First-principles data

Q: What does HSE06@PBE give for Zn2CdSSe2 (I-4m2) (at the lattice parameters of MgZn2SSe2)?
A: The calculated band gap E_g is 2.19 eV.

Task: estimate the DD-r²SCANH result for beta-lithium nitride (P63/mmc).
Answer: calculated band gap E_g 3.06 eV
When Li3N (P6/mmm) is measured, the band gap is 2.2 eV (300 K).

Task: estimate the r²SCAN+U result for Ti6O11 (C2/m).
Answer: calculated band gap E_g 0.00 eV

Task: estimate the PBE0 result for cubic boron arsenide (F-43m).
Answer: calculated band gap E_g 2.58 eV
In the lab, it shows a band gap of 1.8 eV (approximate value).